When B6C8Mg3 (space group C2/c, #15) is calculated with r2SCAN, the volume is 9 Å³/atom. When FO4Rh3 (space group Cm, #8) is calculated with r2SCAN, the volume is 12 Å³/atom. We ran r²SCAN+U on CrO6RbRe (space group C2, #5) and found that its volume is 16 Å³/atom. We ran MACE-MPA-0 (machine-learned potential) on ordered In0.5Ga0.375Al0.125As (space group P-4m2, #115) ([110] axis strained uniaxially by -3%) and found that its volume is 26 Å³/atom. We ran optPBE-vdW on ordered Ga0.75Al0.25P0.5Sb0.5 (space group P3m1, #156) ([11-20] axis strained uniaxially by -2%) and found that its volume is 25 Å³/atom. When Al5HfMn2 (space group I4/mmm, #139) is calculated with PET-OMat-S (machine-learned potential), the volume is 15 Å³/atom. When BiF6Fr2Rb (space group Fm-3m, #225) is calculated with HSE06, the volume is 25 Å³/atom. We ran r2SCAN on Ba2Sr2Zn3 (space group R-3m, #166) and found that its volume is 36 Å³/atom. We ran r2SCAN on Mg2RuCu (space group P4/mmm) (+1% biaxial strain in the (110) plane) and found that its volume is 15 Å³/atom. When CsHgTl (space group C2/m, #12) is calculated with r2SCAN, the volume is 41 Å³/atom. When C3GeSi2 (space group Cm, #8) (under biaxial strain of -1.6% in the (100) plane) is calculated with PBEsol, the volume is 11 Å³/atom. When Sn2YZn (space group P4/nmm, #129) is calculated with LDA, the volume is 22 Å³/atom.